{"formula": "Ba3CaPt", "sg": "No. 221", "xc": "r2SCAN", "Bader volume averaged over Ba sites [Å3]": 39.9, "Bader volume averaged over Ca sites [Å3]": 85.0, "Bader volume averaged over Pt sites [Å3]": 43.5}
{"formula": "Pb2Ge3C", "sg": "No. 8", "xc": "PBEsol", "formation enthalpy [eV per atom]": 0.59}
{"formula": "NiCu2Au4", "sg": "No. 139", "xc": "r2SCAN", "reflectance at 450 nm [%]": 58, "reflectance at 550 nm [%]": 64, "reflectance at 633 nm [%]": 62, "reflectance at 650 nm [%]": 63}
{"formula": "K3Na2TcO6", "sg": "No. 12", "xc": "r2SCAN shifted to the HSE06 gap", "direct optical absorption onset E_onset at 1 μm⁻¹ [eV]": 2.98, "theoretical optical absorption onset relative to Eg [eV]": 0.27, "direct optical absorption onset E_onset at 10 μm⁻¹ [eV]": 3.28, "α_dir(589 nm) [per μm]": 0.00, "ideal PCE at 0.5 μm absorber thickness (direct transitions only) [%]": 4.6}
{"formula": "FeRuPt4Ni4", "sg": "P4mm", "xc": "r2SCAN", "volume per atom [Å³/atom]": 13.0}
{"formula": "2H-CuAlO2", "sg": "P63/mmc", "case": "+2% biaxial strain in the (11-20) plane", "xc": "LDA", "theoretical energy band gap [eV]": 1.71}
{"formula": "Nb2Co7", "sg": "No. 69", "xc": "r2SCAN", "Fermi-level DOS projected onto Nb 4d orbitals (per eV per Nb atom)": 0.79, "Fermi-level DOS projected onto Co 3d orbitals (per eV per Co atom)": 0.95}
{"formula": "Li4SmY3S8", "sg": "R-3m", "xc": "HSE06", "remark": "4f levels left out", "theoretical energy band gap [eV]": 2.84}
{"formula": "olivine-type Mg2SnS4", "case": "substitutional antimony on the tin site (SbSn)", "xc": "r2SCAN with HSE06 band edges", "zero-phonon line (ZPL) for hole capture at q = 0 [eV]": 1.92, "reorganization energy for hole capture by the q = 0 defect [eV]": 0.68, "avg. phonon energy (h⁺ capture at q = 0) [meV]": 34, "lower bound on the Huang–Rhys factor S for hole capture in charge state 0": 20.2, "classical hole capture barrier (q = 0) [eV]": 0.56, "photoluminescence peak energy for radiative recombination of a valence-band hole with the defect in charge state 0 [eV]": 1.24}
{"formula": "tetragonal CaWO4", "xc": "r2SCAN", "remark": "without LO-TO splitting", "maximum zone-center phonon frequency (no LO-TO splitting) [cm⁻¹]": 925, "experiment": "highest zone-centre phonon = 912 cm⁻¹ (scheelite, single crystal, Raman, Ag mode)"}
{"formula": "TiRuPt2Si5", "sg": "No. 156", "xc": "PET-OMat-S (machine-learned potential)", "bulk modulus [GPa]": 157}
{"formula": "Cs2KGaI4", "sg": "P2/m", "xc": "r2SCAN+rVV10", "convex hull distance ΔE_hull [meV atom⁻¹]": 99, "atomization energy per atom [eV per atom]": 2.76, "mass density [g/cc]": 3.90, "formation energy E_f calculated with spin–orbit coupling (SOC) [eV per atom]": -1.333}
{"formula": "weberite-type Ag2Te2O7", "xc": "r2SCAN with spin–orbit coupling", "remark": "The undoped crystal's own electrons and holes change the coefficient by 10 μV/K or more up to 10²¹ per cm³ at 300 K, up to 10²¹ at 600 K and up to 10²¹ at 900 K, and the second set's often at heavier doping and lower temperature too. Those values, of which some even have their sign reversed, hang on the overlap, and on giving electrons and holes the same relaxation time. r2SCAN can close a real gap. HSE06 gives these bands a gap of 0.65 eV; The holes are so heavy that they may hop rather than move in bands, which the calculation assumes", "thermoelectric power of the undoped crystal parallel to the c axis at 300 K [μV K⁻¹]": -56, "thermoelectric power of the undoped crystal parallel to the c axis at 600 K [μV K⁻¹]": -79, "thermoelectric power of the undoped crystal parallel to the c axis at 900 K [μV K⁻¹]": -84}
{"formula": "Sc2Fe7", "sg": "C2/m", "xc": "PBEsol+DMFT", "long-time d-shell moment in the paramagnet (maximum over sites) [μ_B]": 1.457, "largest instantaneous d-shell moment m_inst [μ_B]": 2.207, "m*/m_band": 2.874}
{"formula": "Co3Ir7", "sg": "No. 12", "xc": "r2SCAN", "log-log slope of magnetic moment versus volume": 1.74, "bulk modulus under hydrostatic loading [GPa]": 303}
{"formula": "Ba2Ta2O7", "sg": "No. 74", "case": "+1.2% shear strain between [001] and [010]", "xc": "PBEsol", "lowest q = 0 optical phonon frequency ν_opt (minus sign if imaginary) [cm⁻¹]": -29.07, "average high-frequency dielectric constant": 4.997, "long-wavelength refractive index n∞ averaged over polarisation directions": 2.236}